At the r²SCAN level, TaTe4 in P4/mcc, tetragonal shows a unit cell volume (10 atoms) of 303.9 Å³.
According to rSCAN, Ba2TaOsO6 in P4/mmm, tetragonal (remark: doubtful) has a cell volume (10 atoms) of 134.3 Å³.
At the r2SCAN+rVV10 level, GaSbO4 in P2_12_12, orthorhombic shows a volume of the unit cell (Z = 2) of 126.2 Å³.
At the r²SCAN level, L12 Fe3Al in Pm-3m shows a unit cell volume of 48.36 Å³ and a number of formula units Z of 1.
According to r²SCAN, Sc2CoGa in Amm2, orthorhombic has a unit cell volume of 143.9 Å³ and a number of formula units Z of 2.
At the PET-MAD-S 1.6 (machine-learned potential) level, TaWGe2Si2 in C2/m, monoclinic shows a unit cell volume (Z = 2) of 176.1 Å³.
According to GGA-PBEsol, Nb4VRh5 in P4/mmm, tetragonal has a unit cell volume (Z = 1) of 148.8 Å³ and a volume per atom of 14.88 Å³.
According to PET-OMAD-S (machine-learned potential), CuAu-ordered GaInP2 has a unit cell volume of 90.69 Å³ and a number of formula units Z of 1.
At the GGA-PBEsol level, Mn3Ir4Ga in Pmmm (remark: doubtful) shows a unit cell volume (Z = 1) of 105.6 Å³.
According to r²SCAN, Ac3LuO4Se2 in Cm, monoclinic has a volume of the conventional unit cell of 429.6 Å³, a number of formula units Z of 2 and a volume per atom of 21.48 Å³.
At the r2SCAN+rVV10 level, MgHgSi2As4 in I-4, tetragonal shows a volume of the conventional unit cell of 374.7 Å³ and a number of atoms in the cell of 16.
At the r²SCAN level, ScTi3N4 in Cmmm, orthorhombic shows a unit cell volume (16 atoms) of 158.1 Å³.